Calculated properties

At the r2SCAN+rVV10 level, RbNaZrBr6 (space group P-31c, #163) shows a basal-plane hole effective mass of 17 m_e and a c-axis hole effective mass of 9.6 m_e. According to r2SCAN+rVV10, AgBSe2 (space group P-1) has a formation energy of -0.05 eV atom⁻¹. According to r2SCANh, Mg3P2 (space group P-3m1) has a formation energy of -0.80 eV atom⁻¹. Experiment gives Mg3P2 (cubic, Ia-3) a formation enthalpy of -466 kJ/mol, or -0.966 eV/atom. According to DFT-r2SCAN, BiSc3Te2 (space group Immm, #71) has a formation energy of -1.14 eV atom⁻¹. According to DFT-r2SCAN, HfTe4 (space group P4/mcc) has a superconducting critical temperature Tc at μ* = 0.10 of 0.00 K and a superconducting critical temperature Tc at μ* = 0.16 of 0.00 K. At the r2SCAN+rVV10 level, Cs3AgSn2Cl9 (space group P-3m1, #164) shows a real dielectric function ε1(633 nm) of 4.1 and an imaginary permittivity ε″ at 633 nm of 2.1. At the DFT-PBEsol level, yttrium tantalate (space group Cmc21, #36) (keeping the BiTaO4 lattice) (remark: doubtful) shows a directionally averaged hole effective mass (harmonic mean) of 3.018 m_e. At the r2SCAN+U+rVV10 level, cesium tetraiodoferrate(III) (space group P21/c, #14) shows an average electron effective mass of 18.00 m_e. At the r2SCAN+rVV10 level, Cs2AgNbSe4 (space group Fddd, #70) (at 300 kelvin) shows a median speed of heat-carrying phonons along the highest-κ direction of 1.2 km s⁻¹ and a median phonon lifetime (heat-carrying modes, κ_max direction) of 4.0 ps. At the DFT-r2SCAN level, K2TiTeO6 (space group R3) shows a Te–O nearest-neighbor distance of 1.92 angstrom, a Ti–O nearest-neighbor distance of 1.95 angstrom and a K–O nearest-neighbor distance of 2.57 angstrom. According to DFT-r2SCAN, CoIr (space group I41/amd, #141) has a real dielectric function ε1(633 nm) of -1.3 and an imaginary permittivity ε″ at 633 nm of 36. At the r2SCAN+rVV10 level, monolayer palladium disulfide stacked on monolayer bismuth oxybromide shows an adhesion energy of 12.6 meV/Å^2, a d_int of 3.30 angstrom and an interfacial dipole shift of 0.0497 eV.